DFT results

r2SCAN, of the electrons alone, at long wavelengths predicts that tetragonal LaDyTi₂O₅S₂ (I4mm) has a double refraction of 0.005 and a refractive index of 2.493. r2SCAN, of the electrons alone, at long wavelengths predicts that sulvanite Cu₃NbTe₄ (P-43m) has a double refraction of 0.000 and a refractive index of 3.066. HSE06, on the structure from r2SCAN+U, of the electrons alone, at long wavelengths gives CoMn2O4 (I41/amd) a double refraction of 0.295 and a refractive index of 2.209. HSEsol, of the electrons alone, at long wavelengths gives tetragonal AgMg₂AlTe₄ (I-42m) a double refraction of 0.042 and a refractive index of 2.449.